First-principles data

| crystal | symmetry | theory | remark | result |
|---|---|---|---|---|
| CN2NbTa2 | P-6m2, No. 187 | DFT-PBE | - | unit cell volume (Z = 1) 66.76 Å³ |
| BCeN | Cmcm, No. 63 | DFT-r2SCAN | - | unit cell volume 152.3 Å³; number of formula units Z 4 |
| AgO2Pd | Pmmm, No. 47 | DFT (LDA) | - | unit cell volume (Z = 1) 52.17 Å³ |
| Cu4In2TiZr | P4/mmm, No. 123 | SCAN | - | cell volume V 122.6 Å³; number of formula units Z 1 |
| CaIr3 | P3m1 | DFT-r2SCAN | - | volume of the conventional unit cell 208.0 Å³; number of formula units Z 3 |
| Ag5CaO6Sb | P-31c, No. 163 | DFT-r2SCAN | - | volume of the conventional unit cell (Z = 2) 373.4 Å³; volume per atom 14.36 Å³ |
| ordered Ge0.5Sn2.5N4 | Pm, No. 6 | DFT (LDA) | - | volume of the unit cell (14 atoms) 214.2 Å³ |
| Cu5K3Se5 | C2221, No. 20 | r2SCAN+rVV10 | - | cell volume 1428 Å³; number of formula units Z 4 |
| ordered Sc0.5In0.5N | P3m1, No. 156 | MS2 | - | volume of the unit cell (4 atoms) 59.61 Å³ |
| Au2Hf3Os2 | I4/mmm, No. 139 | DFT-r2SCAN | - | volume of the unit cell (Z = 2) 244.9 Å³; volume per atom 17.49 Å³ |
| Ag2CuLu3O6 | C2/m, No. 12 | r2SCAN+rVV10 | - | volume of the conventional unit cell 361.4 Å³; number of formula units Z 2; volume per atom 15.06 Å³ |
| O6Sn5 | P21/c, No. 14 | MACE-MPA-0+D3(BJ) (machine-learned potential) | - | conventional cell volume (22 atoms) 389.6 Å³; volume per atom 17.71 Å³ |
| LaCuZr2O6 | P4/mmm | r2SCAN+D3(BJ) | - | unit cell volume (Z = 1) 136.4 Å³ |
| AlGaO2 | R-3m, No. 166 | DFT-r2SCAN | - | unit cell volume (hexagonal axes) 123.6 Å³; number of formula units Z 3 |
| As2BrClSr4 | P2/m, No. 10 | vdW-DF3-opt1 | - | unit cell volume 247.6 Å³; number of atoms in the cell 8 |
| Ga3AsSb2 | Imm2 | DFT-PBEsol | - | conventional cell volume 318.1 Å³; number of atoms in the cell 12 |
| S7Sn3TeZr | R3m, No. 160 | SevenNet-0 (machine-learned potential) | - | volume of the unit cell (hexagonal axes) 907.7 Å³; number of atoms in the cell 36 |
| Cl8Rb6Sn | R-3, No. 148 | r2SCAN+rVV10 | - | unit-cell volume (hexagonal axes, 45 atoms) 1486 Å³; volume per atom 33.03 Å³ |
| Ge3Ni4Sn5 | P-43m, No. 215 | DFT-PBEsol | - | unit cell volume 217.7 Å³; number of formula units Z 1 |
| SSe3Sn3Te2 | P3m1, No. 156 | BEEF-vdW | - | unit-cell volume 275.5 Å³; number of atoms in the cell 9 |
| MgZr3N | Pm-3m | mBEEF | - | volume of the unit cell 91.14 Å³; number of formula units Z 1; volume per atom 18.23 Å³ |
| LaAcO2(O2) | Cm | DFT-r2SCAN | - | unit-cell volume (Z = 2) 196.3 Å³ |
| F6Li3Sn | R-3, No. 148 | r2SCAN+rVV10 | - | cell volume (hexagonal axes) 736.8 Å³; number of formula units Z 6 |
| Pd16ScZr | C2/m, No. 12 | SOGGA | - | volume of the unit cell (Z = 2) 532.2 Å³; volume per atom 14.78 Å³ |
| PtSe | R3m, No. 160 | PET-OMAD-S (machine-learned potential) | - | cell volume (hexagonal axes, 18 atoms) 340.6 Å³ |
| Ge2P6SiZn3 | C2, No. 5 | r2SCAN+SOC | - | volume of the conventional unit cell 468.4 Å³; number of atoms in the cell 24; volume per atom 19.52 Å³ |
| In2TeSe | P-6m2 | r2SCAN+rVV10 | - | cell volume (8 atoms) 259.7 Å³ |
| VMo4 | Fmmm | DFT-PBE | - | unit cell volume (Z = 4) 306.6 Å³ |
| Ge3Si2Sn | Cc, No. 9 | DFT-PBEsol | - | conventional cell volume 565.9 Å³; number of formula units Z 4; volume per atom 23.58 Å³ |
| Ca3OSi | C2/c, No. 15 | r2SCAN+rVV10 | - | cell volume V (Z = 12) 1654 Å³; volume per atom 27.57 Å³ |
| Fe3Zn | R-3m, No. 166 | DFT (LDA) | doubtful | unit cell volume (hexagonal axes, 12 atoms) 123.2 Å³ |
| La3PdRh2Sn3 | P-62m, No. 189 | DFT-r2SCAN | - | cell volume (Z = 1) 209.6 Å³ |